Calculated properties

Task: estimate the Eliashberg theory (on r2SCAN's linear response, with PBEsol's spin-orbit correction) result for LaAu4Sn12 (Im-3).
Answer: r2SCAN λ⟨ω²⟩ with spin-orbit correction where applied 51 meV² and logarithmic moment ω<sub>log</sub> of the Eliashberg spectral function at the r2SCAN level, after any spin-orbit correction 7.5 meV

Task: estimate the r2SCAN result for Zr<sub>3</sub>InC<sub>2</sub> (P6<sub>3</sub>/mmc, hexagonal).
Answer: r2SCAN λ⟨ω²⟩ with spin-orbit correction where applied 287 meV² and ω<sub>ln</sub> 22.3 meV